DFT results

Ag1 Cl2 Na1 (Pmmn), superlattice, 2/2 stacking / PBEsol / mean electron mass: 0.34 electron masses
Ga1 Se2 Zn1 (P3m1) / r2SCAN+D4 / mean electron mass: 0.17 electron masses
B3 aluminium arsenide, -1% strain applied along the [111] axis / LDA / mean electron mass: 0.41 electron masses [lab value: unstrained AlAs (F-43m): electron mass = 0.35 m_e (density-of-states, approximate)]
NaCl-type lithium bromide / PBE / mean electron mass: 0.35 electron masses